Simulation summary

## ordered Ge₀.₅Si₀.₅O₂ (Cmmm)
B1WC results
calculated band gap: 4.92 eV